First-principles data

formula, symmetry, method, result
InCd3CuS5, #1, r²SCAN, volume of the unit cell 472.0 Å³; number of formula units Z 2
RuO2, #141, MACE-MPA-0 (machine-learned potential), unit cell volume 150.1 Å³; number of formula units Z 4
CsO4I, #141, r²SCAN, cell volume V 528.1 Å³; number of atoms in the cell 24
ScBiSr2O6, #14, GGA-PBE, unit-cell volume 284.2 Å³; number of formula units Z 2; volume per atom 14.21 Å³
SnInCo3S2, #166, r²SCAN+rVV10, unit-cell volume (hexagonal axes) 318.8 Å³; number of atoms in the cell 21
BiLuO4, #2, r²SCAN, volume of the conventional unit cell 314.6 Å³; number of atoms in the cell 24
zinc-blende CdS, -, r²SCAN, volume of the unit cell 203.1 Å³; number of formula units Z 4; volume per atom 25.39 Å³
FeCuS2, #122, r²SCAN+rVV10, volume of the unit cell (Z = 4) 284.3 Å³; volume per atom 17.77 Å³
ZrPtPd2, P4/mmm, GGA-PBEsol, cell volume V 62.92 Å³; number of formula units Z 1; volume per atom 15.73 Å³
ordered Sn0.25Si0.75, #160, PET-MAD-S 1.6 (machine-learned potential), cell volume V (hexagonal axes) 565.4 Å³; number of atoms in the cell 24
Al6N5P, Cm, MACE-MPA-0 (machine-learned potential), unit-cell volume 291.0 Å³; number of formula units Z 2
Cd2SbAsS4Br2, #8, LDA, unit-cell volume 450.2 Å³; number of atoms in the cell 20; volume per atom 22.51 Å³